- NiCu4Al5 (P4/mmm), (101) surface, 5.8 Å film: DFT (r2SCAN) mean distance to the nearest neighbour 2.465 Å, distance between the film's outermost nuclei 5.197 Å, shortest distance between two atoms 2.379 Å
- KPdPS4 (P4_2/mnm): r2SCAN+rVV10 electron mass (in the ab plane) 0.59 m_e, electron mass (along c) 3.0 m_e